Simulation summary

Sr2CoAuN in P4/mmm by r2SCAN → real dielectric function ε1(633 nm) 1.7, imaginary relative permittivity (2nk) at 633 nm 8.2
Ba2AuCuAs2 in P-6m2 by r2SCAN+D3(BJ) → computed E_gap 0.0 eV
Ca3Ni4B4N3 in I4/mmm by r2SCAN → bulk modulus 152 GPa
Sr2EuCu2NbO8 in I4/mcm by r2SCAN → minimum copper–oxygen bond distance d_min 1.94 angstrom, minimum niobium–oxygen bond distance d_min 1.95 angstrom, minimum europium–oxygen bond distance d_min 2.44 angstrom, minimum strontium–oxygen bond distance d_min 2.72 angstrom
Nb3SBr4Cl3 in P3m1 by r2SCAN+rVV10 shifted to the HSE06 gap → RI at 589 nm (polarization ⊥ c) 2.30, index of refraction for c-polarized light (589 nm) 2.55
calcium metagermanate wollastonite in P-1, (001) biaxial strain, ε = +2.4% by HSE06 → computed smallest valence-to-conduction band gap at the same k-point 5.284 eV
MgRuSi in Fmmm by r2SCAN → real dielectric function ε1(633 nm) 7.9, imaginary relative permittivity (2nk) at 633 nm 8.5
CaAu2F12 in C2 by r2SCAN+rVV10 → electron occupation of the 5d subshell per gold atom 7.9, occupied Au 5d band centre relative to the VBM -5.20 eV, electron occupation of the 2p subshell per fluorine atom 5.5, occupied F 2p band centre relative to the VBM -2.35 eV